KAg2IBr8 [P-1] was studied in r2SCAN+rVV10, where its cell volume per atom equals 31.8 Å3/atom.
Within r²SCAN, thenardite-type cadmium orthosilicate (T = 300 K) is found to have a lattice thermal conductivity κ_L in the a direction of 3.2 W/(m·K), a κ_L along b of 3.4 W/(m·K) and a κ_L along c of 4.7 W/(m·K).